DFT results

Formula  Symmetry  Functional  Result
CaBiZnVO$_6$  Pnma, no. 62  r²SCAN  unit cell volume (40 atoms) 570.4 Å³
CuAu-I Ga$_{0.5}$Al$_{0.5}$As  -  PBEsol  unit cell volume (4 atoms) 92.00 Å³; volume per atom 23.00 Å³
Cd$_2$TeSe  P-4m2, no. 115  r²SCAN  unit cell volume 127.9 Å³; number of formula units Z 1
MgZnO$_2$  F-43m, no. 216  MACE-MPA-0 (machine-learned potential)  unit cell volume 787.1 Å³; number of formula units Z 16; volume per atom 12.30 Å³
Ba2HfPbO6  P4/mmm  SevenNet-0 (machine-learned potential)  unit cell volume 155.9 Å³; number of atoms in the cell 10
rock salt calcium monotelluride  Fm-3m, no. 225  r2SCAN+rVV10  unit cell volume 255.9 Å³; number of atoms in the cell 8
RbCuH2  Fd-3m  HSE06  unit cell volume 482.1 Å³; number of formula units Z 8
Li$_2$Sn$_2$BrCl$_5$  P1, no. 1  LDA  unit cell volume 228.8 Å³; number of atoms in the cell 10
Sc$_5$Mg$_2$RuIr$_2$  P4/mbm, no. 127  r²SCAN  unit cell volume (Z = 2) 403.4 Å³
Ra$_2$YSbO$_6$  Fm-3m, no. 225  r²SCAN  unit cell volume (Z = 4) 618.8 Å³
Sc$_4$Pd$_4$AgAu$_3$  Imm2, no. 44  r²SCAN  unit cell volume 422.0 Å³; number of formula units Z 2
Ta3SbO10  P4mm  MACE-MPA-0 (machine-learned potential)  unit cell volume 265.6 Å³; number of formula units Z 1
Nb  Im-3m  PBEsol  unit cell volume (2 atoms) 34.86 Å³; volume per atom 17.43 Å³
Ta$_4$Pt  Fmmm, no. 69  HISS  unit cell volume 347.8 Å³; number of atoms in the cell 20
NaMnSb  P4/nmm, no. 129  r2SCAN+rVV10  unit cell volume (6 atoms) 145.4 Å³
KLaSiS$_4$  P2$_1$/m, no. 11  PBE  unit cell volume 375.1 Å³; number of atoms in the cell 14